Computed values

formula, space group, theory, θD from elastic constants [K]
monoclinic CsSnFBr₂, P2₁/m, DFT-PBEsol, 138.5